DFT results

| Compound | Symmetry | System | Method | Result | experiment |
|---|---|---|---|---|---|
| tetragonal Nd5Ga3 | I4/mcm | - | r2SCAN | energy of formation -0.53 eV/atom | - |
| alpha-Y | - | - | optB86b-vdW | longitudinal speed of sound 3.97 km/s; transverse speed of sound 2.21 km/s; Debye temperature 231 K | longitudinal speed of sound = 4.1 km/s (293 K), transverse speed of sound = 2.38 km/s (293 K), Debye temperature = 248 K (calorimetric) |
| tetragonal LiMn4N4 | I4/m | u: 5.8, double counting: following, bands: r2scan, kelvin: 600 | r²SCAN+DMFT at 600 K with U = 5.8 eV, paramagnetic | paramagnet's gap by DMFT 0.0 eV; paramagnet's largest lasting local moment along one axis by DMFT 1.41 μB; largest instantaneous local moment along one axis by DMFT 2.45 μB | - |
| CsPuCl6 | P-31c | - | r²SCAN+rVV10 shifted to the HSE06 gap | refractive index at 589 nm (across c) 1.97; refractive index at 589 nm (along c) 1.96 | - |
| rhombohedral Pb2SbI | R-3m | - | r²SCAN+rVV10 | volume 35.6 Å³/atom | - |
| orthorhombic Na2LiSrBr5 | Cmc2_1 | - | r²SCAN+rVV10 | electron mass (along c) 0.37 m_e; electron mass (along a) 0.38 m_e; electron mass (along b) 0.38 m_e | - |
| monoclinic La2Al2SeS3 | Pm | - | HISS | volume 22.2 Å³/atom | - |
| monoclinic Eu3Al2As4 | C2/c | (10-1) face, Al-terminated, with EuAs beneath | r²SCAN+rVV10 | moment within spheres of topmost atoms (Eu) 6.87 μB | - |
| triclinic Ba2Te2SeS | P1 | biaxial ε∥ = -1.2%, (001) plane | HSE06 | computed smallest direct gap 1.573 eV; energy relative to the unstrained cell 1.752 meV/atom; mean in-plane stress, positive in tension -0.643 GPa | - |
| orthorhombic B6AsP5 | C222 | - | r²SCAN, harmonic | lowest optical phonon at Γ (negative if imaginary) by r2SCAN 230 cm⁻¹; highest phonon at Γ without the LO shift by r2SCAN 808 cm⁻¹; lowest phonon among the waves that double the cell (negative if imaginary) by r2SCAN 149 cm⁻¹; most imaginary phonon (negative, or 0 if there is none) by r2SCAN 0 cm⁻¹; top of the phonon spectrum by r2SCAN 813 cm⁻¹; mean phonon frequency by r2SCAN 532 cm⁻¹ | - |
| orthorhombic Nb4Al | Fmmm | - | r2SCAN | computed band gap 0.00 eV | - |
| triclinic C20H14N2O | P-1 | - | r²SCAN+rVV10 | energy above hull 224 meV/atom; cohesive energy 5.38 eV/atom; density 1.37 g/cm³ | - |
| rhombohedral La3MnFe8 | R3m | - | r2SCAN | plasma frequency 2.16 eV; rms Fermi velocity 2.12 ×10⁵ m/s; resistivity times mean free path 26.5 ×10⁻¹⁶ Ω m²; lowest plasma frequency 1.67 eV; highest plasma frequency 2.37 eV; resistivity times mean free path along best axis 22.2 ×10⁻¹⁶ Ω m² | - |
| monoclinic MgZr2SnO6 | Pc | - | r²SCAN+rVV10 | energy of formation -3.11 eV/atom | - |
| orthorhombic LaNpN3 | Imma | - | r2SCAN | mean Bader charge (La) 1.98 e; mean Bader charge (Np) 2.34 e; mean Bader charge (N) -1.44 e | - |
| triclinic C6H5BKN3 | P-1 | - | r²SCAN+rVV10 | nearest neighbours (C–H) 1.08 Å; nearest neighbours (C–N) 1.15 Å; nearest neighbours (B–C) 1.58 Å; nearest neighbours (K–N) 2.73 Å | - |